Simulation summary

crystal  space group  functional  result
Nb4AuIn  No. 65  PBEsol + SOC  superconducting gap parameter Δ 0.098 meV; London magnetic penetration depth 49 nm; coherence length ξ 770 nm; electronic heat capacity coefficient renormalised by electron-phonon coupling 12 mJ/(K² mol of formula units); N(E_F) for both spins 0.60 per eV per atom; plasma frequency 4.9 eV
La2MgNi2  No. 127  r2SCAN meta-GGA  superconducting gap parameter Δ 0.31 meV; relative spread of SC gap values 35 %; London magnetic penetration depth 76 nm; coherence length ξ 160 nm; electronic heat capacity coefficient renormalised by electron-phonon coupling 13 mJ/(K² mol of formula units); N(E_F) for both spins 0.69 per eV per atom
hexagonal tantalum heminitride  No. 162  PBEsol + SOC  superconducting gap parameter Δ 0.039 meV; London magnetic penetration depth 60 nm; coherence length ξ 1900 nm; electronic heat capacity coefficient renormalised by electron-phonon coupling 3.2 mJ/(K² mol of formula units); N(E_F) for both spins 0.33 per eV per atom; plasma frequency 3.9 eV
Ba2TaO4  No. 139  r2SCAN meta-GGA  superconducting gap parameter Δ 0.030 meV; London magnetic penetration depth 68 nm; coherence length ξ 2600 nm; electronic heat capacity coefficient renormalised by electron-phonon coupling 6.3 mJ/(K² mol of formula units); N(E_F) for both spins 0.28 per eV per atom; plasma frequency 3.4 eV
SrPdAs  P63/mmc  r2SCAN meta-GGA  superconducting gap parameter Δ 0.16 meV; relative spread of SC gap values 53 %; London magnetic penetration depth 52 nm; coherence length ξ 500 nm; electronic heat capacity coefficient renormalised by electron-phonon coupling 6.4 mJ/(K² mol of formula units); N(E_F) for both spins 0.60 per eV per atom
Nb7Ru  No. 139  r2SCAN meta-GGA  superconducting gap parameter Δ 0.20 meV; relative spread of SC gap values 36 %; London magnetic penetration depth 37 nm; coherence length ξ 410 nm; electronic heat capacity coefficient renormalised by electron-phonon coupling 23 mJ/(K² mol of formula units); N(E_F) for both spins 0.81 per eV per atom
Ca2Pt3Si  No. 166  PBEsol + SOC  superconducting gap parameter Δ 0.060 meV; London magnetic penetration depth 55 nm; coherence length ξ 1200 nm; electronic heat capacity coefficient renormalised by electron-phonon coupling 9.5 mJ/(K² mol of formula units); N(E_F) for both spins 0.47 per eV per atom; plasma frequency 4.3 eV
CuAl2-type Ta2Ni  -  PBEsol + SOC  superconducting gap parameter Δ 0.43 meV; relative spread of SC gap values 42 %; London magnetic penetration depth 68 nm; coherence length ξ 82 nm; electronic heat capacity coefficient renormalised by electron-phonon coupling 12 mJ/(K² mol of formula units); N(E_F) for both spins 1.08 per eV per atom
LiPdIn2  Fm-3m  r2SCAN meta-GGA  superconducting gap parameter Δ 0.024 meV; London magnetic penetration depth 33 nm; coherence length ξ 7000 nm; electronic heat capacity coefficient renormalised by electron-phonon coupling 3.4 mJ/(K² mol of formula units); N(E_F) for both spins 0.26 per eV per atom; plasma frequency 7.0 eV
LiAg2Ge  No. 225  r2SCAN meta-GGA  superconducting gap parameter Δ 0.10 meV; London magnetic penetration depth 36 nm; coherence length ξ 1500 nm; electronic heat capacity coefficient renormalised by electron-phonon coupling 3.4 mJ/(K² mol of formula units); N(E_F) for both spins 0.24 per eV per atom; plasma frequency 6.7 eV
Ti3VC4  No. 65  r2SCAN meta-GGA  superconducting gap parameter Δ 0.41 meV; relative spread of SC gap values 88 %; London magnetic penetration depth 52 nm; coherence length ξ 180 nm; electronic heat capacity coefficient renormalised by electron-phonon coupling 8.2 mJ/(K² mol of formula units); N(E_F) for both spins 0.29 per eV per atom
FeB-type YNi  -  r2SCAN meta-GGA  superconducting gap parameter Δ 0.019 meV; London magnetic penetration depth 65 nm; coherence length ξ 3000 nm; electronic heat capacity coefficient renormalised by electron-phonon coupling 4.5 mJ/(K² mol of formula units); N(E_F) for both spins 0.69 per eV per atom; plasma frequency 3.6 eV
Zr6PtSb2  No. 189  r2SCAN meta-GGA  superconducting gap parameter Δ 0.047 meV; London magnetic penetration depth 72 nm; coherence length ξ 1200 nm; electronic heat capacity coefficient renormalised by electron-phonon coupling 20 mJ/(K² mol of formula units); N(E_F) for both spins 0.67 per eV per atom; plasma frequency 3.2 eV
Nb15Ru  Pm-3m  r2SCAN meta-GGA  superconducting gap parameter Δ 1.8 meV; relative spread of SC gap values 21 %; London magnetic penetration depth 40 nm; coherence length ξ 31 nm; electronic heat capacity coefficient renormalised by electron-phonon coupling 90 mJ/(K² mol of formula units); N(E_F) for both spins 1.18 per eV per atom